triclinic RhGe15Te8Se8 (space group #1); DFT (r2SCAN); magnetic moment per formula unit: 0.00 μB
monoclinic nickel hafnium telluride Ni2HfTe2 (space group #11); DFT (r2SCAN); magnetic moment per formula unit: 0.00 μB